Computed values

Compound, Space group, Method, Result, observed
Hf2TiPd4Sb4, I-42m, r2SCAN, 11 component of the elastic stiffness tensor in Voigt notation 160 GPa; 12 component of the elastic stiffness tensor in Voigt notation 94.6 GPa; 13 component of the elastic stiffness tensor in Voigt notation 91.5 GPa; 33 component of the elastic stiffness tensor in Voigt notation 166 GPa; 44 component of the elastic stiffness tensor in Voigt notation 51.5 GPa; 66 component of the elastic stiffness tensor in Voigt notation 58.5 GPa, -
C8H10CuNS, #146, r2SCAN+rVV10, ΔE_hull 170 meV atom⁻¹; cohesive energy E_c 4.66 eV/atom; D_calc 1.75 g/cc, -
PuRh3, #221, r2SCAN, ΔE_f -0.52 eV/atom, "formation enthalpy = -198 kJ/mol (298 K, Knudsen effusion mass spectrometry)"
Li2CuCl3, #44, r2SCAN shifted to the HSE06 gap, threshold energy for direct absorption of 1 per micrometer 4.39 eV; calculated absorption onset relative to the band gap 0.23 eV; threshold energy for direct absorption of 10 per micrometer 6.17 eV; coefficient of direct absorption for 589 nm light 0.00 per μm; theoretical maximum power conversion efficiency of a 0.5 μm thick solar cell from direct absorption 0.0 %, -